crystal  symmetry  method  remark  result
La6PdTe2  P-62m  r²SCAN+rVV10  -  energy above the convex hull 13 meV/atom; energy of cohesion 4.87 eV per atom; total DOS at the Fermi energy 0.81 per eV per atom; γ_bare 17.10 mJ/(mol K²); crystal density 7.11 g/cm³; spin-orbit-corrected formation energy per atom -0.998 eV per atom
amorphous Si0.35Sr0.24Ti0.22Al0.19O1.67  -  r²SCAN+rVV10  a learned potential made the glass  phonon contribution to the entropy at 300 K 2.12 k_B per atom; zero-point energy 84.5 meV/atom